monoclinic V3Ru5CuGe (space group Cm, #8)
functional: r2SCAN, harmonic, at constant volume
lattice specific heat at 298 K in the harmonic approximation (r2SCAN): 230 J/(mol K)

orthorhombic Mg2NiS3O (space group Amm2, #38)
functional: PBEsol+DMFT
γ: 3.080 mJ/(mol K²)

α-SnTe
functional: DFT-PBEsol
Cp (300 K): 50.64 J/(mol K)
entropy at 298.15 K: 100.16 J/(mol K)
measured: SnTe (Fm-3m): standard entropy = 98.7 J/(mol K) (298 K); SnTe (NaCl type, Fm-3m): heat capacity = 12 cal/(mol K) (300 K)

tetragonal Ti4PdPt (space group P4/mmm, #123)
functional: DFT-r2SCAN
distance to the convex hull: 45 meV/atom
E_coh per atom: 5.36 eV/atom
electronic density of states at the Fermi level N(EF): 0.53 per eV per atom
unrenormalized Sommerfeld coefficient γ0: 7.50 mJ/(mol K²)
density: 8.58 g/cm³
heat of formation with spin-orbit effects included: -0.599 eV/atom

tetragonal MnCu5Ga2 (space group P4/mmm, #123)
functional: DFT-r2SCAN
distance to the convex hull: 34 meV/atom
E_coh per atom: 3.65 eV/atom
electronic density of states at the Fermi level N(EF): 0.24 per eV per atom
unrenormalized Sommerfeld coefficient γ0: 4.48 mJ/(mol K²)
density: 8.45 g/cm³

tetragonal Rh4Cu3 (space group I4/mmm, #139)
functional: DFT-r2SCAN
distance to the convex hull: 51 meV/atom
E_coh per atom: 4.73 eV/atom
electronic density of states at the Fermi level N(EF): 1.08 per eV per atom
unrenormalized Sommerfeld coefficient γ0: 17.78 mJ/(mol K²)
density: 11.08 g/cm³

bulk Pd2In
functional: DFT-r2SCAN
ΔV/V on formation from the elements: -11.7 %
formation energy (E_form): -166.8 kJ/mol
energy relative to competing phases: -3.9 kJ/mol

a-SiO2-Y2O3-La2O3 (molar ratio 89.5:7.2:3.3)
functional: r2SCAN+rVV10
remark: a learned potential made the glass
vibrational entropy (300 K): 1.88 k_B per atom
zero point energy EZP: 96.9 meV/atom